First-principles data

formula, space group, method, result
Zr3Te4Cl4, P3m1, r2SCAN+D4, unit-cell volume 342.9 Å³; number of formula units Z 1; volume per atom 31.17 Å³
SrCoO2, P3121, rigid-ion Morse (force field), cell volume 187.7 Å³; number of atoms in the cell 12; volume per atom 15.64 Å³